| compound | symmetry | functional | energy above the ground-state hull [meV atom⁻¹] | density [g/cm3] |
|---|---|---|---|---|
| Mg₂Mn(PO₄)₂ | No. 14 | r2SCAN+U | 4 | 2.96 |